Formula, Symmetry, Functional, Result
WMoSe₂Te₂, P3m1, PET-OMat-S+D3(BJ) (machine-learned potential), cell volume 131.7 Å³; number of formula units Z 1
TiTa, Pmmn, PET-OMat-S (machine-learned potential), cell volume 142.1 Å³; number of atoms in the cell 8
CaMgGe, P4/nmm, HSE06, cell volume (6 atoms) 142.9 Å³
Nb₂GeSiSb₂, P4̄m2, r2SCAN, cell volume 112.1 Å³; number of atoms in the cell 6
ZnSb2, Pbca, r2SCAN, cell volume (Z = 16) 1488 Å³; volume per atom 31.01 Å³
ThReAl, Imma, r2SCAN+rVV10, cell volume (Z = 4) 237.1 Å³
Li₄UO₃NF, Cm, r2SCAN, cell volume 208.0 Å³; number of atoms in the cell 20; volume per atom 10.40 Å³
KNaC₂, P2₁3, r2SCAN, cell volume 360.0 Å³; number of formula units Z 4
K₂AgF₄ (potassium tetrafluoroargentate(II)), C2/m, PBE, cell volume (Z = 2) 250.1 Å³; volume per atom 17.87 Å³
Pb₂SnTiO₆, P4mm, PBEsol, cell volume 130.3 Å³; number of atoms in the cell 10; volume per atom 13.03 Å³
LaRu₄Sb₁₂, Im3̄, r2SCAN, cell volume (34 atoms) 815.0 Å³
HfNi4Zn, F-43m, r2SCAN, cell volume (Z = 4) 298.8 Å³